Calculated properties

r2SCAN run on NaAlTi3O8 [Cm], (001) surface finished: surface energy γ = 0.80 J/m^2
HISS run on tetragonal ordered HgS0.2Se0.8 [I-4], constrained to the Cd5SSe4 lattice finished: calculated min. direct gap = 0.269 eV
r2SCAN+rVV10 shifted to the HSE06 gap run on monoclinic Na2HgZrSe4 [P2/m] finished: refractive index (589 nm, nearly ⊥ ab plane) = 2.93, index of refraction for b-polarized light (589 nm) = 4.01, 589 nm refractive index along an indicatrix axis inclined at 7° to a = 4.44
r2SCAN+rVV10 run on orthorhombic Na2AgSb [Cmcm] finished: vibrational free energy at 50 K = 20 meV atom⁻¹, vibrational free energy at 100 K = 13 meV atom⁻¹, vibrational free energy at 200 K = -14 meV atom⁻¹, vibrational free energy at 298 K = -53 meV atom⁻¹, vibrational free energy at 600 K = -217 meV atom⁻¹, vibrational free energy at 1000 K = -494 meV atom⁻¹
r2SCAN run on Sr4Hf3O10 [I4/mmm] finished: elastic shear modulus = 91 GPa, elastic modulus (E) = 228 GPa
full matrix elements in PBEsol, on HSE06's bands run on monoclinic NaAsS2 [P21/c] finished: hole mobility calculated with full matrix elements = 17 cm²/(V s)
r2SCAN run on Cu12GeSi3 [P4/mmm] finished: volume-normalised absorption cross-section of a small spherical particle in water over 400–700 nm = 27 μm²/μm³, volume-normalised absorption cross-section of a small spherical particle in water over 700–1350 nm = 2.5 μm²/μm³
r2SCAN run on Mg in Ti finished: SFE slope dγ_SF/dc = -5.953 mJ/m² per at.%, SFE of the pure metal = 349.498 mJ/m², volume misfit of the solute atom = 2.692 Å^3